DFT-r2SCAN predicts that GaRhZr6 [R-3] has a mean imaginary part of the interband dielectric function from 800 to 2500 nm of 56.